DFT results

Sr2FeZrO6 [Fm-3m] was studied in r2SCAN+U, where its ΔE_f equals -2.9 eV/atom.
Within r2SCAN+SOC, MgZrPd2 [P63/mmc] is found to have a volume of 18 Å³ per atom.
Electrons in Mg2AsPO7 [Cm] was studied in r2SCAN+SOC, where its Seebeck coefficient at 600 K and a carrier concentration of 1e+18 cm⁻³ equals -498 uV/K, its Seebeck coefficient at 600 K and a carrier concentration of 1e+19 cm⁻³ equals -302 uV/K and its Seebeck coefficient at 600 K and a carrier concentration of 1e+20 cm⁻³ equals -128 uV/K.
Within DFT-r2SCAN, Sr2Rh3PtAs4 [P-4m2] is found to have a calculated fundamental gap including spin–orbit effects of 0.00 eV.